Pb8S2Se3Te3 (space group Pmm2) by GFN1-xTB (tight binding) → unit-cell volume 447.3 Å³, number of formula units Z 1
ZnReF6 (space group R-3, #148) by r2SCAN → unit-cell volume (hexagonal axes) 311.2 Å³, number of atoms in the cell 24
CuF (space group F-43m) by r2SCAN → unit-cell volume (8 atoms) 109.1 Å³
TlAm2F8 (space group C2/m, #12) by r2SCAN → unit-cell volume 344.3 Å³, number of atoms in the cell 22
GaInN2 (space group P3m1) by PET-OMAD-S (machine-learned potential) → unit-cell volume 107.5 Å³, number of formula units Z 2
Sr2Sc (space group R-3m, #166) by AM05 → unit-cell volume (hexagonal axes) 355.8 Å³, number of formula units Z 3
Sr2CaSnSe4 (space group P2/m, #10) by WC → unit-cell volume 224.6 Å³, number of atoms in the cell 8, volume per atom 28.08 Å³
NbSeCl (space group C2/m) by r2SCAN+D4 → unit-cell volume 268.6 Å³, number of formula units Z 4, volume per atom 22.38 Å³
Zr2VCN2 (space group P3m1, #156) by PBE → unit-cell volume 67.45 Å³, number of atoms in the cell 6, volume per atom 11.24 Å³
NbNS (space group Immm, #71) by PBEsol → unit-cell volume 169.1 Å³, number of atoms in the cell 12, volume per atom 14.09 Å³
Te4Bi3AsSe2 (space group Cm, #8) by vdW-DF-cx → unit-cell volume 627.1 Å³, number of formula units Z 2
Zn2STe (space group I-42d) by r2SCAN → unit-cell volume 379.5 Å³, number of formula units Z 4, volume per atom 23.72 Å³
NbTaMo2 (space group Fm-3m, #225) by LDA → unit-cell volume 255.4 Å³, number of atoms in the cell 16
CoPdNi4 (space group Cmmm, #65) by HISS (remark: doubtful: the cell isn't fully relaxed) → unit-cell volume 154.8 Å³, number of formula units Z 2, volume per atom 12.90 Å³
Sr6SbP3 (space group P21/m) by r2SCAN+rVV10 → unit-cell volume (20 atoms) 679.4 Å³
Y2ScInN4 (space group R-3m, #166) by PBE → unit-cell volume (hexagonal axes) 323.6 Å³, number of atoms in the cell 24, volume per atom 13.48 Å³
RuCuAl4 (space group I422) by WC → unit-cell volume (Z = 2) 182.1 Å³
nordenskiöldine (CaSn(BO3)2) by r2SCAN → unit-cell volume (hexagonal axes) 330.6 Å³, number of formula units Z 3, volume per atom 11.02 Å³
rock-salt NbC by HSE06 → unit-cell volume 88.30 Å³, number of atoms in the cell 8
MgZrRuIn (space group P4mm, #99) by PET-MAD-S 1.6 (machine-learned potential) → unit-cell volume 76.65 Å³, number of formula units Z 1
rock-salt ZnS (space group Fm-3m) by SCAN → unit-cell volume 128.8 Å³, number of formula units Z 4
NbV2B6 (space group R-3m, #166) by PBEsol → unit-cell volume (hexagonal axes, Z = 3) 221.9 Å³
Y4Hf6Ga2N5 (space group C2/m) by PBEsol → unit-cell volume 555.6 Å³, number of atoms in the cell 34
wurtzite AlP (space group P6_3mc, #186) by PBEsol → unit-cell volume 81.87 Å³, number of atoms in the cell 4